According to hybrid DFT (HSE06), HgPb$_{3}$S$_{2}$Te$_{2}$ (space group P3m1, trigonal) has a volume of the unit cell of 301.6 Å³, a number of atoms in the cell of 8 and a volume per atom of 37.70 Å³.